Computed values

ordered GeSe<sub>0.25</sub>S<sub>0.75</sub> in P-1, F<sub>S</sub> | the study of a defect in HSE06 (with r2SCAN+rVV10's lattice and size correction) | E<sub>A</sub> − E<sub>VBM</sub> of the defect (HSE06): 1.01 eV | HSE06 ionization energy of the deepest defect level, measured from the nearer band edge: 0.63 eV | fluorine donor binding energy below the conduction band edge with the HSE06 hybrid functional: 0.63 eV